Computed values

Al7BN8 (Cm), B on Al's site, site 2a at 0.52 0 0.0, in the growth that favours it most
functional: r²SCAN with HSE06 band edges
remark: further charges may be stable
formation energy with Fermi level in mid gap: 1.43 eV